rhombohedral Cs5CuSb2 [R-3m] | HSE06 hybrid DFT | volume of the conventional unit cell (hexagonal axes) 1093 Å³ | number of formula units Z 3
monoclinic Ag4CoS3 [P2_1/c] | r2SCAN+rVV10 | volume of the conventional unit cell (32 atoms) 554.2 Å³
tetragonal Ag2BeSnTe4 [I-42m] | HSE06+D3 | volume of the conventional unit cell (16 atoms) 457.8 Å³
orthorhombic Al2Ge2Se3S [Fmm2] | HSE06 hybrid DFT | volume of the conventional unit cell 727.1 Å³ | number of formula units Z 4
rhombohedral (CF4)(NOF3) [R3m] | r2SCAN+rVV10 | volume of the conventional unit cell (hexagonal axes, Z = 3) 405.9 Å³ | volume per atom 13.53 Å³
orthorhombic Y2Sc2ZrP3 [P2_12_12_1] | r2SCAN+rVV10 | volume of the conventional unit cell 640.6 Å³ | number of atoms in the cell 32
monoclinic PbSi5 [C2/m] | DFT (PBEsol) | volume of the conventional unit cell 545.5 Å³ | number of atoms in the cell 24
Ca2Cd2P3 [C2/m] | PET-OMAD-S (machine-learned potential) | volume of the conventional unit cell 602.3 Å³ | number of atoms in the cell 28
half-Heusler TaFeSb | DFT (PBEsol) | volume of the conventional unit cell (12 atoms) 204.3 Å³
monoclinic FrAgSnCl4F2 [C2] | DFT (PBEsol) | volume of the conventional unit cell (Z = 2) 527.7 Å³ | volume per atom 29.32 Å³
BaTiAs2O8 [C2/m] | DFT (PBEsol) | volume of the conventional unit cell (24 atoms) 353.9 Å³
cubic MgK2ZnH6 [Fm-3m] | r2SCAN+D4 | volume of the conventional unit cell (40 atoms) 469.7 Å³ | volume per atom 11.74 Å³
orthorhombic NbCu [Cmcm] | DFT (PBEsol) | volume of the conventional unit cell 116.1 Å³ | number of formula units Z 4
KHf2Se6 [Immm] | r2SCAN+rVV10 | volume of the conventional unit cell (18 atoms) 435.1 Å³
cubic LaB6 [Pm-3m] | PBEsol+D3(BJ) | volume of the conventional unit cell 69.09 Å³ | number of atoms in the cell 7
Ti2CN [Pmm2] | DFT (PBEsol) | volume of the conventional unit cell (Z = 3) 115.5 Å³
hexagonal W2Si3As3S4 [P-6] | r2SCAN+D4 | volume of the conventional unit cell 512.4 Å³ | number of formula units Z 2 | volume per atom 21.35 Å³
orthorhombic Li2FBr [Pmmn] | PET-MAD-S 1.6 (machine-learned potential) | volume of the conventional unit cell (Z = 2) 116.1 Å³
tetragonal SrPd2P2 [I4/mmm] | DFT (PBEsol) | volume of the conventional unit cell 171.6 Å³ | number of atoms in the cell 10
SnPtS2Se2 [C2/m] | r2SCAN+D3(BJ) | volume of the conventional unit cell 278.8 Å³ | number of formula units Z 2
rhombohedral ScIn3GaN5 [R3m] | DFT (PBEsol) | volume of the conventional unit cell (hexagonal axes, 30 atoms) 431.6 Å³
tetragonal Y4SbS3 [I4/mmm] | r2SCAN+SOC | volume of the conventional unit cell 375.9 Å³ | number of formula units Z 2 | volume per atom 23.49 Å³
orthorhombic YMnFeO4 [Pnma] | r2SCAN meta-GGA | volume of the conventional unit cell 362.6 Å³ | number of formula units Z 4 | volume per atom 12.95 Å³
HfTiSe2Te2 [Pm] | BEEF-vdW | volume of the conventional unit cell 169.0 Å³ | number of atoms in the cell 6